Simulation summary

La2OSeF2 (0001) (space group R-3m), top layer F, then F and La, from the bulk band edges | DFT (r2SCAN) | surface ionization energy 5.10 eV
ThTlTe2Br (space group P21/m), (010) surface, 8.9 Å film | N12 | surface ionization energy 5.04 eV
NaAuI3 (space group C2/m), (010) surface, 8.1 Å film | rVV10 | surface ionization energy 6.31 eV
ε-MoO3 (001), top layer O, then Mo, from the bulk band edges | r2SCAN+rVV10 | surface ionization energy 8.89 eV [expt.: MoO3 (Pnma): surface ionisation energy 9.5 eV]
SnGe2Se2Te (010) (space group Cmc2_1), 9.1 Å thick film | vdW-DF2 | surface ionization energy 4.85 eV
CdCaBaAs2 (100) (space group Cmc2_1), 8.8 Å thick film | HISS | surface ionization energy 4.13 eV
Ba3Sc2WO9 (space group P-3m1), (10-11) surface, ending in half a plane of BaO over ScO2, from the bulk band edges | DFT (r2SCAN) | surface ionization energy 4.96 eV
ZrCaTeO6 (11-24) (space group P-31c), top layer O, then O and CaZrTeO2, from the bulk band edges | hybrid DFT (HSE06) | surface ionization energy 8.04 eV
AlZnAg2F7 weberite (011), top layer F, then F and 2 F, from the bulk band edges | hybrid DFT (HSE06) | surface ionization energy 8.94 eV
Rb3Sb2Br9 (10-12) (space group P-3m1), top layer half a layer of Br, then Sb, from the bulk band edges | r2SCAN+rVV10 | surface ionization energy 5.88 eV
ordered Ga0.5Al1.5O3 (0001) (space group R-3), top layer Al, then 3 O, Al and Al, from the bulk band edges | DFT (r2SCAN) | surface ionization energy 7.10 eV
In2Te3 (110) (space group Imm2), top layer Te, then In, from the bulk band edges | hybrid DFT (HSE06) | surface ionization energy 5.47 eV
TeO3 (001) (space group Pnna), top layer half a layer of O, then Te, from the bulk band edges | hybrid DFT (HSE06) | surface ionization energy 11.12 eV
CuBiSe2 (001) (space group Pnma), top layer Se, then Cu, from the bulk band edges | r2SCAN+rVV10 | surface ionization energy 5.21 eV
SnMgAg2S4 (110) (space group I-4), top layer half a layer of AgMg, then S, from the bulk band edges | hybrid DFT (HSE06) | surface ionization energy 6.98 eV
ZnMgSi2As4 (110) (space group I-4), top layer As, then ZnSi, from the bulk band edges | DFT (r2SCAN) | surface ionization energy 5.45 eV
CaNb2O11P2 (100) (space group C2/c), top layer half a layer of CaO, then O, from the bulk band edges | DFT (r2SCAN) | surface ionization energy 6.53 eV
Bi2SrB4O10 (01-1) (space group P-1), top layer O, then O and Bi, from the bulk band edges | hybrid DFT (HSE06) | surface ionization energy 7.16 eV
GaGeO3 (0001) (space group P-31m), top layer Ge, then 3 O, from the bulk band edges | hybrid DFT (HSE06) | surface ionization energy 6.95 eV
LaSbO4 (space group C2/c), (010) surface | DFT (r2SCAN) | surface ionization energy 6.71 eV
AlNaP2S6 (110) (space group Fdd2), top layer 2 S (out of 6 S), then 4 S (out of 6 S) and P, from the bulk band edges | hybrid DFT (HSE06) | surface ionization energy 7.28 eV
ScBiO4 (010) (space group Cmmm), top layer O, then BiScO2, from the bulk band edges | DFT (r2SCAN) | surface ionization energy 7.74 eV
CaYAuTe3 (space group P21/m), (001) surface, ending in 2 Te over Y, from the bulk band edges | hybrid DFT (HSE06) | surface ionization energy 4.98 eV
Sc2Hf3MoN6 (space group C2/m), (131) surface | DFT (r2SCAN) | surface ionization energy 2.23 eV
MgZnSe2 (space group R3m), (10-14) surface, ending in half a plane of MgZn over 2 Se, from the bulk band edges | r2SCAN+rVV10 | surface ionization energy 6.00 eV